DFT results

We ran r²SCAN on Tl2BaPaF8 (I-4m2) and found that its net magnetic moment μ is 0.08 Bohr magnetons per atom.
When BaLaNb2O6 (P4/mmm) (start: r²SCAN) is calculated with G0W0@r2SCAN, the quasiparticle renormalization factor Z at E$_F$ from G₀W₀ on top of r²SCAN is 0.611, the G0W0/r2SCAN relative band narrowing at E$_F$ is -62 % and the occupied band width W$_{occ}$ (G0W0 starting from r²SCAN) is 1.65 eV.
When Ag$_2$GeBr$_4$ (Fdd2, orthorhombic) is calculated with HSE06, the computed band gap is 2.96 eV.
When Ba6P2Br3Cl (C2/m) is calculated with r2SCAN+rVV10, the E$_f$ is -1.92 eV atom⁻¹.
When electrons in AuCl (I41/amd) is calculated with HSE06+SOC, the (S²σ/τ)_max at T = 300 K is 1.7 ×10¹⁰ W/(m K² s), the (S²σ/τ)_max at T = 600 K is 5.4 ×10¹⁰ W/(m K² s) and the (S²σ/τ)_max at T = 900 K is 9.7 ×10¹⁰ W/(m K² s).
We ran r2SCAN+rVV10 on C12H11NO7 (P-1) and found that its shortest C–H bond length is 1.08 angstrom, its shortest C–O bond length is 1.21 angstrom, its shortest O–N bond length is 1.23 angstrom and its closest C–C contact distance is 1.38 angstrom.
When Na$_3$Ca$_3$GaP$_4$ (P6$_3$mc, hexagonal) is calculated with r²SCAN, the energy above the convex hull is 0.0 meV/atom, the energy of cohesion is 3.32 eV atom⁻¹ and the density is 2.50 g/cm3. As measured, Na3Ca3GaP4 (phase not stated) has a density of 2.48 g/cm³ (200 K, hexagonal, X-ray density).
We ran GFN1-xTB (tight binding) on Ag$_7$Cu (Fm$\bar{3}$m, cubic) and found that its lowest zone-center optical phonon frequency (negative if imaginary) is 51.60 cm-1.
When PdAsSe$_4$ (P2/m, monoclinic) is calculated with r2SCAN+rVV10, the elastic modulus c$_{46}$ is -3.3 GPa.
When PuP$_2$O$_6$F$_2$ (C2/m, monoclinic) is calculated with r2SCAN+rVV10, the Pu-site μ$_{spin}$ magnitude (incl. SOC) is 3.39 Bohr magnetons and the total spin magnetic moment with spin-orbit coupling is 3.85 μB per formula unit.
When Na$_2$Pt(OH)$_6$ (P$\bar{3}$, trigonal) is calculated with r2SCAN+rVV10, the shear modulus of elasticity is 23.2 GPa, the Young's modulus is 58.0 GPa, the Poisson's coefficient ν is 0.25, the density is 4.37 g/cm3, the bulk modulus of elasticity is 38.5 GPa and the universal elastic anisotropy (A$_U$) is 0.16.
When Cu2BeGeTe4 (I-4) is calculated with HSE06, the HSE06 Fermi surface complexity factor for electrons is 1.9, the HSE06 electron effective mass along the lightest direction is 0.25 m_0, the largest principal electron effective mass (HSE06) is 0.26 m_0, the smallest HSE06 direct gap between the first and second conduction bands near the band edge is 1.37 eV, the assured HSE06 conduction-band complexity factor is 1.9 and the assured DOS mass m$_d$* for electrons from HSE06 is 0.39 m_0.
We ran r²SCAN on CrPt$_6$Sn (P4/mmm, tetragonal) and found that its magnetic moment on the chromium atom is 3.17 Bohr magnetons.
When Mg$_2$ZnO$_3$ (Cc, monoclinic) ((001) biaxial strain, ε = -1.2%) is calculated with r²SCAN, the lowest zone-center optical phonon frequency (negative if imaginary) is 114.8 cm-1, the ⟨ε$_∞$⟩ is 3.206 and the static refractive index n(0) averaged over directions is 1.790.
When Fe$_5$Co$_6$Ge (Immm, orthorhombic) is calculated with PBEsol+DMFT at 600 K with a fixed double counting, the magnetic-ion contribution to the states at the poorer edge of the DMFT gap (0 if there is no gap or a wide band sets it) is 0.00 % and the site-averaged persistent magnetic moment μ_Fe in DMFT is 2.50 Bohr magnetons.
When Ag$_8$SF$_6$ (R$\bar{3}$, rhombohedral) is calculated with r²SCAN, the bulk modulus B$_0$ is 72 GPa.